First-principles data

At the PBEsol level, GeZr2SiO8 (I-4) shows a cell volume V of 242.5 Å³, a number of formula units Z of 2 and a volume per atom of 10.11 Å³.

According to PET-OMat-S+D3(BJ) (machine-learned potential), wurtzite GaAs (P63mc) has a cell volume V (Z = 2) of 91.82 Å³.

At the r²SCAN+rVV10 level, K2NiF4-type K2ZnF4 shows a cell volume V (Z = 2) of 209.9 Å³ and a volume per atom of 14.99 Å³.

According to GFN1-xTB (tight binding), Mo1 Nb1 S8 W2 (P3m1) has a cell volume V of 204.0 Å³ and a number of formula units Z of 1.

At the PBEsol level, Zr3WN6 (Cmc21) shows a cell volume V (Z = 4) of 489.1 Å³ and a volume per atom of 12.23 Å³.

According to r2SCAN, SrRh3Zn2 (P6/mmm) has a cell volume V (Z = 1) of 104.3 Å³.

At the MACE-MPA-0 (machine-learned potential) level, Nb5 Ta2 (R-3m) shows a cell volume V (hexagonal axes, Z = 3) of 384.4 Å³.

According to PBE, Na1 Nb1 O3 (Pnma) has a cell volume V of 241.6 Å³ and a number of formula units Z of 4.

According to PET-MAD-S 1.6 (machine-learned potential), Cl3 Mg2 P1 Sn1 (P4/mmm) has a cell volume V of 159.5 Å³, a number of atoms in the cell of 7 and a volume per atom of 22.79 Å³.

At the BEEF-vdW level, Ga2TeSe (P-3m1) shows a cell volume V (8 atoms) of 244.0 Å³.

At the PET-OMat-S (machine-learned potential) level, Nb2 Si1 (I4/mcm) shows a cell volume V of 198.6 Å³, a number of formula units Z of 4 and a volume per atom of 16.55 Å³.

At the HSE06 level, C1 Ge3 Nb1 Si3 (Amm2) shows a cell volume V of 248.4 Å³ and a number of atoms in the cell of 16.

At the r2SCAN level, Au5 In2 Pt1 (Pmm2) shows a cell volume V of 143.8 Å³ and a number of atoms in the cell of 8.

At the r2SCAN level, HgInSbS (Cm) shows a cell volume V of 247.9 Å³ and a number of atoms in the cell of 8.

At the r2SCAN level, Ba1 F1 La1 S2 (P4/nmm) shows a cell volume V of 261.6 Å³ and a number of formula units Z of 2.

According to PBEsol, Ni1 Te1 (P6_3/mmc) has a cell volume V (Z = 4) of 143.0 Å³.

At the PET-MAD-S 1.6 (machine-learned potential) level, As4 La8 P3 Sb1 (I4/mmm) shows a cell volume V of 932.7 Å³ and a number of formula units Z of 2.

At the PBEsol level, La2 Zn1 (C2/c) shows a cell volume V (12 atoms) of 330.3 Å³.

According to PBEsol, Hg1 Pb2 Sn1 Te4 (Imm2) has a cell volume V (Z = 4) of 999.1 Å³.

According to PBE0, Hf1 O12 Si3 Zr2 (Fddd) has a cell volume V of 1562 Å³, a number of atoms in the cell of 144 and a volume per atom of 10.85 Å³.

At the r²SCAN+D3(BJ)-ATM level, Li2 Mg1 Rb2 Se4 Zn1 (C222) shows a cell volume V of 495.0 Å³ and a number of formula units Z of 2.

At the PBEsol level, P2 Sr1 V1 (Cmce) shows a cell volume V (32 atoms) of 690.0 Å³.

At the EAM (force field) level, Ta4CoNi (F222) shows a cell volume V (Z = 4) of 373.9 Å³ and a volume per atom of 15.58 Å³.

According to r2SCAN, Be3 Ni1 Pd2 (P4/mmm) has a cell volume V of 124.0 Å³, a number of formula units Z of 2 and a volume per atom of 10.33 Å³.

At the rVV10 level, Au1 Mg1 Pd1 Ti1 (F-43m) shows a cell volume V (16 atoms) of 272.6 Å³ and a volume per atom of 17.04 Å³.

At the r2SCAN level, Cu1 V2 (P2_1/m) shows a cell volume V of 76.68 Å³, a number of formula units Z of 2 and a volume per atom of 12.78 Å³.

At the PBE level, Cd1 Cs2 Ge3 Se8 (P2_12_12_1) shows a cell volume V (Z = 4) of 1982 Å³.

According to CHGNet 0.3.0 (machine-learned potential), α-Ti (P6_3/mmc) has a cell volume V (2 atoms) of 34.87 Å³ and a volume per atom of 17.44 Å³.

According to r2SCAN, Mg3 N6 Np1 Zr2 (C2/m) has a cell volume V (24 atoms) of 289.4 Å³.

At the r2SCAN level, In5 Ru1 Y1 (P4/mmm) shows a cell volume V of 160.4 Å³ and a number of atoms in the cell of 7.

At the r2SCAN level, S2 Y3 (R-3c) shows a cell volume V (hexagonal axes, 30 atoms) of 738.9 Å³ and a volume per atom of 24.63 Å³.

At the SevenNet-0 (machine-learned potential) level, Hf2 In3 Zn1 (P2/m) (remark: doubtful: it relaxed to a cell whose proportions differ from the given one's by over 8%) shows a cell volume V of 125.2 Å³ and a number of atoms in the cell of 6.